Crystal & Symmetry & Method & Result \\
\hline
NbWSiC3 & Cm & PET-OMAD-S (machine-learned potential) & volume of the conventional unit cell (Z = 2) 148.0 Å³; volume per atom 12.33 Å³ \\
tetragonal Ru3Co2Ni3 intermetallic & P-4m2, #115 & PET-OMat-S (machine-learned potential) & volume of the conventional unit cell (8 atoms) 95.79 Å³ \\
wurtzite aluminium nitride & - & PBE & volume of the conventional unit cell (4 atoms) 42.67 Å³ \\
trigonal rubidium lithium tin fluoride (RbLiSnF6) & P312, #149 & SevenNet-l3i5 (machine-learned potential) & volume of the conventional unit cell 158.8 Å³; number of formula units Z 1 \\
monoclinic strontium indium gallium silicide (Sr6In2GaSi3) & C2, #5 & r2SCAN & volume of the conventional unit cell 748.9 Å³; number of atoms in the cell 24 \\
monoclinic Ca2CrSbO6 & C2/m, #12 & PBEsol & volume of the conventional unit cell (20 atoms) 228.8 Å³; volume per atom 11.44 Å³ \\
tetragonal mercury rhodium nickel carbide (HgRh2NiC) & P4/mmm, #123 & rev-vdW-DF2 & volume of the conventional unit cell 65.28 Å³; number of atoms in the cell 5 \\
hexagonal Fe7Co intermetallic & P-6m2, #187 & r2SCAN & volume of the conventional unit cell (Z = 1) 96.00 Å³; volume per atom 12.00 Å³ \\
rhombohedral beryllium magnesium zinc telluride (BeMg2Zn2Te5) & R3m, #160 & PBEsol & volume of the conventional unit cell (hexagonal axes, 30 atoms) 862.2 Å³; volume per atom 28.74 Å³ \\
CoNiPt & P2/m & r2SCAN & volume of the conventional unit cell (Z = 2) 75.18 Å³; volume per atom 12.53 Å³ \\
rhombohedral Sn2SiGeSe6 & R3, #146 & AM05 & volume of the conventional unit cell (hexagonal axes) 727.5 Å³; number of formula units Z 3 \\
trigonal magnesium nickel oxide (Mg2NiO3) & P-3m1, #164 & HSE03 & volume of the conventional unit cell 55.30 Å³; number of atoms in the cell 6; volume per atom 9.217 Å³ \\
orthorhombic ZnInAl4As5Te & Pmc21, #26 & r2SCAN & volume of the conventional unit cell 590.9 Å³; number of formula units Z 2 \\
Mo3WO8 & Pm-3m & HISS & volume of the conventional unit cell 116.9 Å³; number of formula units Z 1; volume per atom 9.741 Å³ \\
L12 FeNi3 & Pm-3m & PBEsol & volume of the conventional unit cell (4 atoms) 42.44 Å³ \\
rhombohedral lead magnesium selenide (Pb3Mg2Se5) & R-3m, #166 & MACE-MPA-0 (machine-learned potential) & volume of the conventional unit cell (hexagonal axes) 788.9 Å³; number of formula units Z 3; volume per atom 26.30 Å³ \\
Cu3Al4 & R3m & r2SCAN & volume of the conventional unit cell (hexagonal axes) 289.9 Å³; number of atoms in the cell 21; volume per atom 13.81 Å³ \\
orthorhombic anhydrous magnesium sulfate & Cmcm, #63 & r2SCAN+rVV10 & volume of the conventional unit cell 260.2 Å³; number of atoms in the cell 24; volume per atom 10.84 Å³ \\
triclinic Hf4Zr16O37S & P1, #1 & r2SCAN & volume of the conventional unit cell 704.1 Å³; number of atoms in the cell 58; volume per atom 12.14 Å³ \\
tetragonal zirconium ruthenium silicide (ZrRu2Si3) & I4/mmm, #139 & optPBE-vdW & volume of the conventional unit cell (Z = 4) 395.6 Å³ \\
rhombohedral calcium indium phosphide (CaIn2P2) & R-3m, #166 & HSE06+D3 & volume of the conventional unit cell (hexagonal axes) 354.6 Å³; number of formula units Z 3 \\
monoclinic Ta3Ge5Si & C2, #5 & PET-OMAD-S (machine-learned potential) & volume of the conventional unit cell (18 atoms) 280.0 Å³ \\
orthorhombic potassium silver telluride (K4Ag2Te3) & Cmcm, #63 & r2SCAN & volume of the conventional unit cell 1512 Å³; number of formula units Z 4; volume per atom 42.01 Å³ \\
orthorhombic AuCu2AsSe2S2 & Cmm2, #35 & PBE+D4 & volume of the conventional unit cell (16 atoms) 337.8 Å³ \\
trigonal Ti2AgAl intermetallic & P3m1, #156 & PBEsol & volume of the conventional unit cell 65.60 Å³; number of formula units Z 1 \\
orthorhombic rubidium potassium palladium phosphide (RbKPdP2) & Cmc21, #36 & r2SCAN+rVV10 & volume of the conventional unit cell 471.2 Å³; number of formula units Z 4 \\
MnP-type platinum monosilicide & - & r2SCAN & volume of the conventional unit cell (Z = 4) 120.6 Å³ \\
rhombohedral Bi3SbSe6 & R-3m, #166 & optB86b-vdW & volume of the conventional unit cell (hexagonal axes, Z = 6) 1704 Å³ \\
Ti3Ta3Al2 & R32 & PBEsol & volume of the conventional unit cell (hexagonal axes, Z = 3) 397.7 Å³; volume per atom 16.57 Å³ \\
monoclinic strontium iron nitride (Sr2FeN2) & C2/m, #12 & r2SCAN & volume of the conventional unit cell 366.2 Å³; number of atoms in the cell 20; volume per atom 18.31 Å³ \\
γ-copper monoiodide & - & r2SCAN+rVV10 & volume of the conventional unit cell (Z = 4) 213.9 Å³ \\
SiGe & P3m1 & PBEsol & volume of the conventional unit cell 257.4 Å³; number of formula units Z 6 \\